{"formula": "Cs2TlAcI6", "sg": "Fm-3m", "xc": "HSEsol", "net magnetization [μB per atom]": 0.00}
{"formula": "SrIn2Cl4", "sg": "I-42d", "xc": "r²SCAN+rVV10", "net magnetization [μB per atom]": 0.00}
{"formula": "TlAsS4", "sg": "Pnc2", "xc": "rev-vdW-DF2", "net magnetization [μB per atom]": 0.00}
{"formula": "Tl3BaInI6", "sg": "I4mm", "xc": "r²SCAN+rVV10", "net magnetization [μB per atom]": 0.00}
{"formula": "Sc2TaVC4", "sg": "P63/mmc", "xc": "DFT (r2SCAN)", "net magnetization [μB per atom]": 0.00}
{"formula": "CuCrAsBr", "sg": "R3m", "case": "(11-20) slab, 7.4 Å film", "xc": "DFT-PBE", "net magnetization [μB per atom]": 0.75}
{"formula": "LuInS3", "sg": "Cmc21", "xc": "DFT (r2SCAN)", "net magnetization [μB per atom]": 0.00}
{"formula": "ScCo2", "sg": "P63/mmc", "xc": "DFT-PBE", "net magnetization [μB per atom]": 0.58}
{"formula": "LiBa4Nb3O12", "sg": "P63mc", "xc": "r²SCAN+rVV10", "net magnetization [μB per atom]": 0.00}
{"formula": "vanadium(II) selenide (VSe)", "sg": "P63/mmc", "xc": "DFT-PBEsol", "remark": "not the ground state", "net magnetization [μB per atom]": 1.00}
{"formula": "MgCdS2", "sg": "I-42d", "xc": "r²SCAN+rVV10", "net magnetization [μB per atom]": 0.00}
{"formula": "TaOsGe", "sg": "Pnma", "xc": "DFT (r2SCAN)", "net magnetization [μB per atom]": 0.00}
{"formula": "Pb2TiSnO6", "sg": "P4mm", "xc": "r²SCANh", "net magnetization [μB per atom]": 0.00}
{"formula": "Sr3Lu2O5Br2", "sg": "I4/mmm", "xc": "DFT-PBE", "net magnetization [μB per atom]": 0.00}
{"formula": "NaZnAlN2", "sg": "P3m1", "xc": "r²SCANh", "net magnetization [μB per atom]": 0.00}
{"formula": "Cu2MgGeSe4", "sg": "Pmn21", "xc": "DFT (r2SCAN)", "net magnetization [μB per atom]": 0.00}